[r2SCAN meta-GGA] Zn2WMoN4 (No. 187): electron effective mass in the ab plane = 0.60 m_0, electron m* (∥ c) = 0.42 m_0
[r²SCAN+U] CaY2VO6 (No. 1): electron effective mass at 20° from the normal to the ab plane = 8.2 m_0, electron effective mass at 10° from [110] = 24 m_0, electron effective mass at 21° from [1−10] = 39 m_0
[r²SCAN+rVV10] C22H28I2N4Ni (No. 2): electron effective mass at 20° from [110] = 22 m_0
[r²SCAN+rVV10] C6H4Cl2O2S (No. 14): electron mass parallel to the b-axis = 1.3 m_0, electron effective mass at 36° from [101] = 1.9 m_0, electron effective mass at 25° from [10−1] = 3.6 m_0
[r2SCAN meta-GGA] Sr2SnS5 (P21212): electron effective mass along [100] = 0.32 m_0, electron m* (∥ c) = 0.39 m_0, electron mass parallel to the b-axis = 0.60 m_0
[r²SCAN+rVV10] C9H7FO4 (No. 2): electron effective mass at 2° from the a axis = 2.2 m_0, electron effective mass at 3° from the normal to the ac plane = 14 m_0, electron effective mass at 9° from the normal to the ab plane = 49 m_0
[r²SCAN+U] Ca2MnTaO6 (P-1): electron m* (∥ c) = 0.50 m_0, [1−10]-direction electron mass = 2.6 m_0
[r2SCAN meta-GGA] La6TiGe2S14 (No. 143): electron effective mass in the ab plane = 1.8 m_0, electron m* (∥ c) = 0.74 m_0
[r²SCAN+U] orthorhombic holmium cobaltite: electron m* (∥ c) = 0.96 m_0, electron effective mass along [100] = 0.97 m_0, electron mass parallel to the b-axis = 13 m_0
[r²SCAN+U] Li3Ni(CO3)(PO4) (P21/m): electron effective mass along [100] = 20 m_0
[r²SCAN+U+rVV10] MnN2F4 (C2/m): electron mass parallel to the b-axis = 5.4 m_0
[r²SCAN+rVV10] C16H32N8O4PtS4 (P-1): electron effective mass at 14° from the normal to the ab plane = 7.8 m_0, electron effective mass at 15° from [1−10] = 16 m_0, electron effective mass at 16° from [110] = 33 m_0